Calculated properties

crystal	space group	method	result
trigonal francium rubidium iodide (FrRb₂I₃)	P3̄m1	r²SCAN+rVV10	field gradient Vzz (Fr) -7.53 ×10²¹ V/m²; field gradient's asymmetry (Fr) 0.00; field gradient Vzz (Rb) 0.51 ×10²¹ V/m²; field gradient's asymmetry (Rb) 0.00; quadrupole coupling size (Rb) 1.66 MHz; highest NQR line (Rb) 0.828 MHz
monoclinic F₆MgSe	P2₁/c	r²SCAN	field gradient Vzz (Mg) -0.097 ×10²¹ V/m²; field gradient's asymmetry (Mg) 0.59; quadrupole coupling size (Mg) 0.468 MHz; highest NQR line (Mg) 0.132 MHz; field gradient Vzz (Se) -0.45 ×10²¹ V/m²; field gradient's asymmetry (Se) 0.54
orthorhombic cesium silver sulfide (CsAgS)	Cmcm	r²SCAN+rVV10	field gradient Vzz (S) -8.67 ×10²¹ V/m²; field gradient's asymmetry (S) 0.29; quadrupole coupling size (S) 14.6 MHz; highest NQR line (S) 7.38 MHz
orthorhombic indium tantalum oxide (InTaO₄)	Cmmm	r²SCAN	field gradient Vzz (In) 9.81 ×10²¹ V/m²; field gradient's asymmetry (In) 0.33; quadrupole coupling size (In) 183 MHz; highest NQR line (In) 30.3 MHz; field gradient Vzz (Ta) 31.0 ×10²¹ V/m²; field gradient's asymmetry (Ta) 0.80
rhombohedral aluminum sulfide (Al₂S₃)	R3̄c	r²SCAN	field gradient Vzz (Al) 0.25 ×10²¹ V/m²; field gradient's asymmetry (Al) 0.00; quadrupole coupling size (Al) 0.878 MHz; highest NQR line (Al) 0.263 MHz; field gradient Vzz (S) -4.32 ×10²¹ V/m²; field gradient's asymmetry (S) 0.50
Mg2AgGa2Al2	C2/m	r²SCAN	field gradient Vzz (Ga) 4.05 ×10²¹ V/m²; field gradient's asymmetry (Ga) 0.88; quadrupole coupling size (Ga) 16.8 MHz; highest NQR line (Ga) 9.40 MHz; field gradient Vzz (Al) 1.33 ×10²¹ V/m²; field gradient's asymmetry (Al) 0.10
AgNb(PO4)2	C2/m	r²SCAN	field gradient Vzz (P) -4.66 ×10²¹ V/m²; field gradient's asymmetry (P) 0.33
tetragonal Ba₄ZnGa intermetallic	P4/mmm	r²SCAN+rVV10	field gradient Vzz (Ga) -2.52 ×10²¹ V/m²; field gradient's asymmetry (Ga) 0.00; quadrupole coupling size (Ga) 10.4 MHz; highest NQR line (Ga) 5.20 MHz
hexagonal potassium barium arsenide (KBaAs)	P6₃/mmc	r²SCAN+rVV10	field gradient Vzz (K) 1.83 ×10²¹ V/m²; field gradient's asymmetry (K) 0.00; quadrupole coupling size (K) 2.67 MHz; highest NQR line (K) 1.34 MHz; field gradient Vzz (Ba) -3.97 ×10²¹ V/m²; field gradient's asymmetry (Ba) 0.00
tetragonal LaIr₂Zn₂ intermetallic	P4/mmm	r²SCAN	field gradient Vzz (La) 16.0 ×10²¹ V/m²; field gradient's asymmetry (La) 0.00; quadrupole coupling size (La) 79.5 MHz; highest NQR line (La) 17.0 MHz; field gradient Vzz (Zn) 11.2 ×10²¹ V/m²; field gradient's asymmetry (Zn) 0.54
orthorhombic V₁₂Zn₃Al intermetallic	Pmmm	r²SCAN	field gradient Vzz (Al) 0.52 ×10²¹ V/m²; field gradient's asymmetry (Al) 0.55; quadrupole coupling size (Al) 1.85 MHz; highest NQR line (Al) 0.526 MHz
monoclinic Ca₃Au₄Zn₂ intermetallic	C2/m	r²SCAN	field gradient Vzz (Zn) 4.69 ×10²¹ V/m²; field gradient's asymmetry (Zn) 0.12; quadrupole coupling size (Zn) 13.8 MHz; highest NQR line (Zn) 4.14 MHz
Rb2VCl5	Fmm2	r²SCAN+U+rVV10	field gradient Vzz (Rb) 1.74 ×10²¹ V/m²; field gradient's asymmetry (Rb) 0.00; quadrupole coupling size (Rb) 5.62 MHz; highest NQR line (Rb) 2.81 MHz; field gradient Vzz (V) -11.2 ×10²¹ V/m²; field gradient's asymmetry (V) 0.65
LaTi(PO4)2	C2	r²SCAN+U	field gradient Vzz (La) -16.2 ×10²¹ V/m²; field gradient's asymmetry (La) 0.13; quadrupole coupling size (La) 80.5 MHz; highest NQR line (La) 17.2 MHz; field gradient Vzz (Ti) -3.90 ×10²¹ V/m²; field gradient's asymmetry (Ti) 0.90
orthorhombic yttrium zinc indium sulfide (YZnInS₃)	Cmcm	r²SCAN	field gradient Vzz (Y) 4.28 ×10²¹ V/m²; field gradient's asymmetry (Y) 0.28; field gradient Vzz (Zn) -3.88 ×10²¹ V/m²; field gradient's asymmetry (Zn) 0.09; quadrupole coupling size (Zn) 11.4 MHz; highest NQR line (Zn) 3.43 MHz
In2(HPO3)3	P63/m	r²SCAN	field gradient Vzz (In) 0.56 ×10²¹ V/m²; field gradient's asymmetry (In) 0.00; quadrupole coupling size (In) 10.5 MHz; highest NQR line (In) 1.75 MHz; field gradient Vzz (H) 1.76 ×10²¹ V/m²; field gradient's asymmetry (H) 0.01